Computed values

Compound & Space group & Case & Theory & Result \\
\hline
Ta2WSiC4 & P3m1, no. 156 & (0001) plane strained biaxially by +0.75% & HSE06 & computed electronic band gap 0.00 eV \\
FeNi8(110) & I4/mmm, no. 139 & terminated by 3 Ni, with FeNi2 beneath & r2SCAN & μ_loc (topmost Ni atoms) 0.85 Bohr magnetons; μ_loc (topmost Fe atoms) 3.08 Bohr magnetons \\